First-principles data

[r2SCAN+rVV10] NbNiTe5 in No. 63: interlayer slip barrier per unit area = 3.87 meV/Å², barrier height for layer gliding (at the higher-barrier gap where there are two) = 3.87 meV/Å²